cubic Ag2P (space group Fm-3m) | PET-MAD-S 1.6 (machine-learned potential) | unit cell volume (12 atoms): 222.8 Å³
TiPt6Si4 (space group P-6m2) | r²SCAN | unit cell volume (11 atoms): 165.2 Å³